Computed values

At the DFT-PBE level, Sc2YF9 in Cmmm, #65 shows a volume of the unit cell (Z = 2) of 436.2 Å³ and a volume per atom of 18.18 Å³.
At the MACE-MPA-0 (machine-learned potential) level, Co4CdMg2O7 in R3m, #160 shows a unit-cell volume (hexagonal axes, Z = 3) of 539.4 Å³.